Simulation summary

PBEsol run on yttrium platinum antimonide (YPtSb) (space group #216), type: PbFCl finished: relative total energy ΔE of the PbFCl-type polymorph = 238 meV per atom